Simulation summary

Ag2BiCuF8 (space group P-1)
functional: r2SCAN+U
spin polarisation at Fermi level: 100 %

Sb4Te4SeS3 (space group P1)
functional: DFT-PBEsol
transverse speed of sound in a polycrystal: 1.444 km/s
elastic Debye temperature: 157.1 K

Sr2AgIn3Sn4 (space group P-4m2)
functional: DFT-r2SCAN
wavelength (dip in reflectance): 520 nm
reflectance (dip in reflectance): 55 %

Cs4Cu4MgCoAlF24 (space group P2/m)
functional: r2SCAN+U
magnetic moment: 0.00 μB per atom

NaAcSbH (space group P-6m2), uniaxial strain ∥ [0001]: +2%
functional: DFT-HSE06
lowest optical phonon at the zone centre (negative if imaginary): 60.86 cm⁻¹

Ca2Pd2Zn (space group C2/c)
functional: DFT-r2SCAN
mean Bader charge (Ca): 1.35 e
mean Bader charge (Pd): -1.23 e
mean Bader charge (Zn): -0.23 e

Ni11BeGe4 (space group I41/amd)
functional: DFT-r2SCAN
magnetic moment: 0.00 μB per atom

LiMn4N4 (space group I4/m), double counting: following, bands: r2scan, kelvin: 300
functional: r2SCAN+DMFT at 300 K
magnetic ions' share of the states at the poorer edge of the gap by DMFT, taken as 0 if there is no gap or a wide band sets it: 0.00 %

Ta3W2Ru3 (space group Imm2)
functional: PET-OMat-S (machine-learned potential)
shear modulus (Hill average): 65.77 GPa
Young's modulus (Hill average): 181.2 GPa
Poisson's ratio (Hill average): 0.377
longitudinal speed of sound in a polycrystal: 4.616 km/s
transverse speed of sound in a polycrystal: 2.049 km/s
elastic Debye temperature: 272.7 K

TlAg3HfS4 (space group P-43m)
functional: r2SCAN+rVV10 shifted to the HSE06 gap
refractive index at long wavelengths: 2.34
electronic permittivity: 5.47
refractive index at 589 nm: 2.47
Abbe number: 14
onset of direct absorption at 1 per μm: 3.58 eV
theoretical onset above band gap: 0.62 eV

Hg2PuF4 (space group C2/m)
functional: r2SCAN+U
spin polarisation of current: -34 %

MoReSn2S8 (space group P-6m2), W substituting for Mo, 1 in 4
functional: TASK
remark: doubtful: the cells may differ in a second way, such as a distortion that only some of them made, so their differences needn't come from the stated change
density of states within about 0.4 eV of the Fermi level: 0.172 states/eV per atom